Simulation summary

At the HSE06+SOC level, conduction electrons in Ba2 O9 P2 Te1 (P-1) shows a Seebeck coefficient at 600 K (doping 1e+18 per cm³) of -662 μV/K, a Seebeck coefficient at 600 K (doping 1e+19 per cm³) of -464 μV/K, a Seebeck coefficient at 600 K (doping 1e+20 per cm³) of -266 μV/K and a Seebeck coefficient at 600 K (doping 1e+21 per cm³) of -72 μV/K. According to HSE06+SOC, holes in K1 O2 Tl1 (R-3m) has a Seebeck coefficient at 600 K (doping 1e+18 per cm³) of 849 μV/K, a Seebeck coefficient at 600 K (doping 1e+19 per cm³) of 651 μV/K, a Seebeck coefficient at 600 K (doping 1e+20 per cm³) of 453 μV/K and a Seebeck coefficient at 600 K (doping 1e+21 per cm³) of 259 μV/K. According to r2SCAN+SOC, holes in La1 Li1 O2 (P2_1/c) has a Seebeck coefficient at 600 K (doping 1e+18 per cm³) of 744 μV/K, a Seebeck coefficient at 600 K (doping 1e+19 per cm³) of 546 μV/K, a Seebeck coefficient at 600 K (doping 1e+20 per cm³) of 350 μV/K and a Seebeck coefficient at 600 K (doping 1e+21 per cm³) of 168 μV/K. According to HSE06+SOC, holes in Al1 In1 Se4 Zn1 (I-4) has a Seebeck coefficient at 600 K (doping 1e+18 per cm³) of 638 μV/K, a Seebeck coefficient at 600 K (doping 1e+19 per cm³) of 442 μV/K, a Seebeck coefficient at 600 K (doping 1e+20 per cm³) of 259 μV/K and a Seebeck coefficient at 600 K (doping 1e+21 per cm³) of 121 μV/K. According to r2SCAN+SOC, conduction electrons in F8 O2 Sr1 V2 (C2/m) (remark: The electrons are so heavy that they may hop rather than move in bands, which the calculation assumes) has a Seebeck coefficient at 600 K (doping 1e+18 per cm³) of -839 μV/K, a Seebeck coefficient at 600 K (doping 1e+19 per cm³) of -640 μV/K, a Seebeck coefficient at 600 K (doping 1e+20 per cm³) of -442 μV/K and a Seebeck coefficient at 600 K (doping 1e+21 per cm³) of -242 μV/K. At the r2SCAN+SOC level, holes in B1 Pt2 Y1 (P6_222) (remark: The undoped crystal's own electrons and holes change the coefficient by 10 μV/K or more up to 10²¹ per cm³ at 300 K, up to 10²¹ at 600 K and up to 10²¹ at 900 K, and the second set's often at heavier doping and lower temperature too. Those values, of which some even have their sign reversed, hang on the overlap, and on giving electrons and holes the same relaxation time. r2SCAN can close a real gap. HSE06 gives these bands no gap) shows a Seebeck coefficient at 600 K (doping 1e+18 per cm³) of -18 μV/K, a Seebeck coefficient at 600 K (doping 1e+19 per cm³) of -18 μV/K, a Seebeck coefficient at 600 K (doping 1e+20 per cm³) of -14 μV/K and a Seebeck coefficient at 600 K (doping 1e+21 per cm³) of 16 μV/K. At the HSE06+SOC level, holes in Be2 S1 Se1 (I-42d) shows a Seebeck coefficient at 600 K (doping 1e+18 per cm³) of 625 μV/K, a Seebeck coefficient at 600 K (doping 1e+19 per cm³) of 428 μV/K, a Seebeck coefficient at 600 K (doping 1e+20 per cm³) of 241 μV/K and a Seebeck coefficient at 600 K (doping 1e+21 per cm³) of 102 μV/K. At the HSE06+SOC level, electrons in Ba3ZnO4 (R-3c) shows a Seebeck coefficient at 600 K (doping 1e+18 per cm³) of -632 μV/K, a Seebeck coefficient at 600 K (doping 1e+19 per cm³) of -434 μV/K, a Seebeck coefficient at 600 K (doping 1e+20 per cm³) of -239 μV/K and a Seebeck coefficient at 600 K (doping 1e+21 per cm³) of -74 μV/K. At the HSE06+SOC level, conduction electrons in As1 Cu1 K2 (Cmcm) shows a Seebeck coefficient at 600 K (doping 1e+18 per cm³) of -516 μV/K, a Seebeck coefficient at 600 K (doping 1e+19 per cm³) of -322 μV/K, a Seebeck coefficient at 600 K (doping 1e+20 per cm³) of -153 μV/K and a Seebeck coefficient at 600 K (doping 1e+21 per cm³) of -54 μV/K. At the HSE06+SOC level, holes in Ba1 Nb2 O11 P2 (R-3m) shows a Seebeck coefficient at 600 K (doping 1e+18 per cm³) of 795 μV/K, a Seebeck coefficient at 600 K (doping 1e+19 per cm³) of 596 μV/K, a Seebeck coefficient at 600 K (doping 1e+20 per cm³) of 398 μV/K and a Seebeck coefficient at 600 K (doping 1e+21 per cm³) of 198 μV/K. At the r2SCAN+SOC level, holes in Ag3 S4 V1 (Pmn2_1) (remark: The undoped crystal's own electrons and holes change the coefficient by 10 μV/K or more up to 10¹⁸ per cm³ at 600 K and up to 10¹⁹ at 900 K, and the second set's often at heavier doping and lower temperature too. Those values hang on the gap, and on giving electrons and holes the same relaxation time. r2SCAN usually makes a gap too narrow. HSE06 gives these bands a gap of 1.38 eV) shows a Seebeck coefficient at 600 K (doping 1e+18 per cm³) of 600 μV/K, a Seebeck coefficient at 600 K (doping 1e+19 per cm³) of 413 μV/K, a Seebeck coefficient at 600 K (doping 1e+20 per cm³) of 225 μV/K and a Seebeck coefficient at 600 K (doping 1e+21 per cm³) of 79 μV/K. At the r2SCAN+SOC level, holes in CuAlSeS (I212121) shows a Seebeck coefficient at 600 K (doping 1e+18 per cm³) of 737 μV/K, a Seebeck coefficient at 600 K (doping 1e+19 per cm³) of 539 μV/K, a Seebeck coefficient at 600 K (doping 1e+20 per cm³) of 348 μV/K and a Seebeck coefficient at 600 K (doping 1e+21 per cm³) of 183 μV/K. According to r2SCAN+SOC, holes in Al4 Ga2 O10 (Pnnm) (remark: The holes are so heavy that they may hop rather than move in bands, which the calculation assumes) has a Seebeck coefficient at 600 K (doping 1e+18 per cm³) of 796 μV/K, a Seebeck coefficient at 600 K (doping 1e+19 per cm³) of 598 μV/K, a Seebeck coefficient at 600 K (doping 1e+20 per cm³) of 400 μV/K and a Seebeck coefficient at 600 K (doping 1e+21 per cm³) of 205 μV/K. At the r2SCAN+SOC level, holes in Ge(SO4)2 (C2/c) (remark: The holes are so heavy that they may hop rather than move in bands, which the calculation assumes) shows a Seebeck coefficient at 600 K (doping 1e+18 per cm³) of 874 μV/K, a Seebeck coefficient at 600 K (doping 1e+19 per cm³) of 675 μV/K, a Seebeck coefficient at 600 K (doping 1e+20 per cm³) of 477 μV/K and a Seebeck coefficient at 600 K (doping 1e+21 per cm³) of 280 μV/K. According to HSE06+SOC, conduction electrons in Cu2 Ge1 Se4 Sr1 (Ama2) has a Seebeck coefficient at 600 K (doping 1e+18 per cm³) of -583 μV/K, a Seebeck coefficient at 600 K (doping 1e+19 per cm³) of -386 μV/K, a Seebeck coefficient at 600 K (doping 1e+20 per cm³) of -200 μV/K and a Seebeck coefficient at 600 K (doping 1e+21 per cm³) of -58 μV/K. According to r2SCAN+SOC, conduction electrons in Ca1 Nb1 O4 (P-1) has a Seebeck coefficient at 600 K (doping 1e+18 per cm³) of -755 μV/K, a Seebeck coefficient at 600 K (doping 1e+19 per cm³) of -557 μV/K, a Seebeck coefficient at 600 K (doping 1e+20 per cm³) of -359 μV/K and a Seebeck coefficient at 600 K (doping 1e+21 per cm³) of -165 μV/K. According to HSE06+SOC, conduction electrons in Ag1 S3 Sr1 Y1 (C2/m) has a Seebeck coefficient at 600 K (doping 1e+18 per cm³) of -492 μV/K, a Seebeck coefficient at 600 K (doping 1e+19 per cm³) of -296 μV/K and a Seebeck coefficient at 600 K (doping 1e+20 per cm³) of -124 μV/K. At the r2SCAN+SOC level, conduction electrons in P2 V1 (C2/m) (remark: The undoped crystal's own electrons and holes change the coefficient by 10 μV/K or more up to 10²⁰ per cm³ at 300 K, up to 10²¹ at 600 K and up to 10²¹ at 900 K, and the second set's often at heavier doping and lower temperature too. Those values hang on the overlap, and on giving electrons and holes the same relaxation time. r2SCAN can close a real gap. HSE06 gives these bands no gap) shows a Seebeck coefficient at 600 K (doping 1e+18 per cm³) of -10 μV/K, a Seebeck coefficient at 600 K (doping 1e+19 per cm³) of -11 μV/K, a Seebeck coefficient at 600 K (doping 1e+20 per cm³) of -19 μV/K and a Seebeck coefficient at 600 K (doping 1e+21 per cm³) of -59 μV/K. According to r2SCAN+SOC, electrons in RuPS (P21/c) (remark: The undoped crystal's own electrons and holes change the coefficient by 10 μV/K or more up to 10¹⁸ per cm³ at 600 K and up to 10¹⁹ at 900 K, and the second set's often at heavier doping and lower temperature too. Those values, of which some even have their sign reversed, hang on the gap, and on giving electrons and holes the same relaxation time. r2SCAN usually makes a gap too narrow. HSE06 gives these bands a gap of 1.23 eV) has a Seebeck coefficient at 600 K (doping 1e+18 per cm³) of -565 μV/K, a Seebeck coefficient at 600 K (doping 1e+19 per cm³) of -502 μV/K, a Seebeck coefficient at 600 K (doping 1e+20 per cm³) of -308 μV/K and a Seebeck coefficient at 600 K (doping 1e+21 per cm³) of -133 μV/K. At the HSE06+SOC level, holes in F14 Sr4 Zn3 (P-62m) (remark: The holes are so heavy that they may hop rather than move in bands, which the calculation assumes) shows a Seebeck coefficient at 600 K (doping 1e+18 per cm³) of 847 μV/K, a Seebeck coefficient at 600 K (doping 1e+19 per cm³) of 649 μV/K, a Seebeck coefficient at 600 K (doping 1e+20 per cm³) of 450 μV/K and a Seebeck coefficient at 600 K (doping 1e+21 per cm³) of 251 μV/K. At the HSE06+SOC level, holes in antifluorite Na2Te shows a Seebeck coefficient at 600 K (doping 1e+18 per cm³) of 719 μV/K, a Seebeck coefficient at 600 K (doping 1e+19 per cm³) of 521 μV/K, a Seebeck coefficient at 600 K (doping 1e+20 per cm³) of 326 μV/K and a Seebeck coefficient at 600 K (doping 1e+21 per cm³) of 151 μV/K. According to HSE06+SOC, electrons in SrCaLaSbO6 (Pc) has a Seebeck coefficient at 600 K (doping 1e+18 per cm³) of -499 μV/K, a Seebeck coefficient at 600 K (doping 1e+19 per cm³) of -304 μV/K, a Seebeck coefficient at 600 K (doping 1e+20 per cm³) of -130 μV/K and a Seebeck coefficient at 600 K (doping 1e+21 per cm³) of -52 μV/K. At the r2SCAN+SOC level, holes in Mg1 S1 (R3m) shows a Seebeck coefficient at 600 K (doping 1e+18 per cm³) of 758 μV/K, a Seebeck coefficient at 600 K (doping 1e+19 per cm³) of 560 μV/K and a Seebeck coefficient at 600 K (doping 1e+20 per cm³) of 365 μV/K. At the r2SCAN+SOC level, electrons in Mg2OSe (Pmmn) shows a Seebeck coefficient at 600 K (doping 1e+18 per cm³) of -463 μV/K, a Seebeck coefficient at 600 K (doping 1e+19 per cm³) of -277 μV/K, a Seebeck coefficient at 600 K (doping 1e+20 per cm³) of -142 μV/K and a Seebeck coefficient at 600 K (doping 1e+21 per cm³) of -64 μV/K.